| compound | space group | functional | result |
|---|---|---|---|
| Al7Ga12Zn | R-3, no. 148 | DFT (r2SCAN) | mean atoms-in-molecules (AIM) basin volume for Zn 15.7 Å³; mean atoms-in-molecules (AIM) basin volume for Ga 20.2 Å³; mean atoms-in-molecules (AIM) basin volume for Al 13.8 Å³ |
| Tl2SeBr4Cl2 | I4/mmm, no. 139 | r2SCAN+rVV10 | mean atoms-in-molecules (AIM) basin volume for Tl 30.8 Å³; mean atoms-in-molecules (AIM) basin volume for Se 14.6 Å³; mean atoms-in-molecules (AIM) basin volume for Br 31.9 Å³; mean atoms-in-molecules (AIM) basin volume for Cl 28.0 Å³ |
| CrNaCs2O4 | P21, no. 4 | r2SCAN+U | mean atoms-in-molecules (AIM) basin volume for Cs 33.5 Å³; mean atoms-in-molecules (AIM) basin volume for Na 8.5 Å³; mean atoms-in-molecules (AIM) basin volume for Cr 7.6 Å³; mean atoms-in-molecules (AIM) basin volume for O 17.6 Å³ |
| strontium metavanadate (SrV2O6) | C222, no. 21 | DFT (r2SCAN) | mean atoms-in-molecules (AIM) basin volume for Sr 17.1 Å³; mean atoms-in-molecules (AIM) basin volume for V 7.6 Å³; mean atoms-in-molecules (AIM) basin volume for O 16.3 Å³ |
| AlGaPt4La2 | P-3m1, no. 164 | DFT (r2SCAN) | mean atoms-in-molecules (AIM) basin volume for La 21.2 Å³; mean atoms-in-molecules (AIM) basin volume for Pt 25.3 Å³; mean atoms-in-molecules (AIM) basin volume for Ga 14.7 Å³; mean atoms-in-molecules (AIM) basin volume for Al 8.1 Å³ |
| Mn12Ho | I-4m2, no. 119 | DFT (r2SCAN) | mean atoms-in-molecules (AIM) basin volume for Ho 17.0 Å³; mean atoms-in-molecules (AIM) basin volume for Mn 15.7 Å³ |
| Ir3MnSc2 | P63/mmc, no. 194 | DFT (r2SCAN) | mean atoms-in-molecules (AIM) basin volume for Sc 10.7 Å³; mean atoms-in-molecules (AIM) basin volume for Mn 11.5 Å³; mean atoms-in-molecules (AIM) basin volume for Ir 21.6 Å³ |
| Sr4HfP4 | P-43n | r2SCAN+rVV10 | mean atoms-in-molecules (AIM) basin volume for Sr 20.7 Å³; mean atoms-in-molecules (AIM) basin volume for Hf 14.9 Å³; mean atoms-in-molecules (AIM) basin volume for P 40.3 Å³ |
| Pt2LuSi2 | I4/mmm, no. 139 | DFT (r2SCAN) | mean atoms-in-molecules (AIM) basin volume for Lu 14.4 Å³; mean atoms-in-molecules (AIM) basin volume for Pt 21.5 Å³; mean atoms-in-molecules (AIM) basin volume for Si 13.1 Å³ |
| MoTaO4 | Cmmm, no. 65 | r2SCAN+U | mean atoms-in-molecules (AIM) basin volume for Ta 9.2 Å³; mean atoms-in-molecules (AIM) basin volume for Mo 12.2 Å³; mean atoms-in-molecules (AIM) basin volume for O 12.6 Å³ |
| Pb2AlZr5 | I4/mcm, no. 140 | DFT (r2SCAN) | mean atoms-in-molecules (AIM) basin volume for Zr 18.7 Å³; mean atoms-in-molecules (AIM) basin volume for Al 22.6 Å³; mean atoms-in-molecules (AIM) basin volume for Pb 31.3 Å³ |
| GaZn4Rh5 | P4/mmm, no. 123 | DFT (r2SCAN) | mean atoms-in-molecules (AIM) basin volume for Rh 16.2 Å³; mean atoms-in-molecules (AIM) basin volume for Zn 10.5 Å³; mean atoms-in-molecules (AIM) basin volume for Ga 10.5 Å³ |